Computed values

PbSe3 (P21/m), (100) surface, ending in Se over Se and Pb by r2SCAN+rVV10 -> E_surf 0.3 J m⁻²
(10-14) Pb2MgTeO6 surface (R-3) by r2SCAN+rVV10 (remark: perhaps lowered by a distortion) -> E_surf 1.0 J m⁻²